CaLa2InS in P4/mmm was studied in DFT (PBEsol), where its cell volume V equals 155.8 Å³, its number of formula units Z equals 1 and its volume per atom equals 31.17 Å³. ScBN2 in Aem2 was studied in r2SCAN+rVV10, where its cell volume V (16 atoms) equals 155.7 Å³. Within r2SCAN+rVV10, VRbSe2 in Fddd is found to have a cell volume V of 1938 Å³ and a number of formula units Z of 16. Within r2SCAN+rVV10, ScCuS2 in P3m1 is found to have a cell volume V of 71.60 Å³ and a number of atoms in the cell of 4. Mo2ZrO8 in P-3m1 was studied in SCAN+rVV10, where its cell volume V equals 173.7 Å³ and its number of atoms in the cell equals 11. cubic Pt3Zr was studied in DFT (r2SCAN), where its cell volume V (Z = 1) equals 65.04 Å³. Within DFT (r2SCAN), Ti3NbN4 in Pm-3m is found to have a cell volume V (Z = 1) of 78.64 Å³ and a volume per atom of 9.830 Å³. CaWO4 in P2/c was studied in r2SCAN+rVV10, where its cell volume V equals 149.5 Å³, its number of formula units Z equals 2 and its volume per atom equals 12.46 Å³. Within revPBE, CdTe in P63/mmc is found to have a cell volume V (Z = 2) of 120.8 Å³ and a volume per atom of 30.20 Å³. D0a Ni3Nb was studied in MACE-MPA-0 (machine-learned potential), where its cell volume V (Z = 2) equals 99.70 Å³. Hf2Ga3 in P-1 was studied in DFT (r2SCAN), where its cell volume V equals 89.26 Å³, its number of formula units Z equals 1 and its volume per atom equals 17.85 Å³. Within DFT (r2SCAN), NbTi4ZrRbSi10As2 in Pmm2 is found to have a cell volume V of 316.7 Å³ and a number of atoms in the cell of 19. TiAgIO6 in P312 was studied in DFT (r2SCAN), where its cell volume V equals 118.4 Å³ and its number of formula units Z equals 1. Within EAM (force field), AlCoFe4 in P4/mmm (remark: doubtful: it relaxed to a cell whose proportions differ from the given one's by over 8%) is found to have a cell volume V (Z = 1) of 72.61 Å³. Within DFT (PBEsol), Pt4Ni3PdAu4In4 in I4mm is found to have a cell volume V of 501.8 Å³ and a number of atoms in the cell of 32. Within DFT (PBE), CoSe in P6_3/mmc is found to have a cell volume V of 58.55 Å³ and a number of atoms in the cell of 4. NiPd3Cu2 in P-3m1 was studied in DFT (PBEsol), where its cell volume V equals 77.28 Å³, its number of formula units Z equals 1 and its volume per atom equals 12.88 Å³. Within DFT (r2SCAN), SnAlPd2La in P4/nmm is found to have a cell volume V of 211.9 Å³ and a number of formula units Z of 2. AgRuMg2 in P4/mmm was studied in DFT (r2SCAN), where its cell volume V (4 atoms) equals 64.29 Å³ and its volume per atom equals 16.07 Å³. ZnBeSTe in R3m was studied in PET-OMat-S (machine-learned potential), where its cell volume V (hexagonal axes) equals 260.4 Å³ and its number of atoms in the cell equals 12. MoAlSi in P3212 was studied in DFT (r2SCAN), where its cell volume V (Z = 3) equals 127.5 Å³. PdSr3Na in I4mm was studied in DFT (r2SCAN), where its cell volume V (Z = 2) equals 437.3 Å³ and its volume per atom equals 43.73 Å³. Within rev-vdW-DF2, BiSF in P3m1 is found to have a cell volume V of 62.17 Å³ and a number of atoms in the cell of 3. Al4Ti2Zr in I4/mmm was studied in PET-OMAD-S (machine-learned potential), where its cell volume V (14 atoms) equals 236.2 Å³ and its volume per atom equals 16.87 Å³. Within r2SCAN+rVV10, AlPtCsO4 in Pmmn is found to have a cell volume V of 423.1 Å³ and a number of formula units Z of 4. Within r2SCAN+rVV10, SnPbCa2Te4 in R-3m is found to have a cell volume V (hexagonal axes) of 788.2 Å³, a number of formula units Z of 3 and a volume per atom of 32.84 Å³. Within DFT (PBE), GaN in P-6m2 is found to have a cell volume V (Z = 1) of 20.72 Å³ and a volume per atom of 10.36 Å³. Within vdW-DF, CdSrF4 in P4/mmm is found to have a cell volume V of 95.74 Å³, a number of atoms in the cell of 6 and a volume per atom of 15.96 Å³. Within DFT (r2SCAN), Nb3Al2C in P4132 is found to have a cell volume V (Z = 4) of 357.1 Å³ and a volume per atom of 14.88 Å³. Cu3NiW2Ti2 in I4mm was studied in MACE-MPA-0 (machine-learned potential), where its cell volume V (16 atoms) equals 223.3 Å³. Mo2O3 in R-3c was studied in r2SCAN+rVV10, where its cell volume V (hexagonal axes, 30 atoms) equals 311.4 Å³. Within DFT (r2SCAN), Pb2ScVO6 in Amm2 is found to have a cell volume V (20 atoms) of 274.4 Å³.